Formula	Symmetry	Method	Width of the fully spin-polarized energy window below the VBM [eV]	Conduction band edge splitting ΔE$_{c}$ between spin channels [eV]
(NH$_{4}$)$_{2}$MnF$_{6}$	P6$_{3}$mc, no. 186	r²SCAN+U+rVV10	0.23	0.68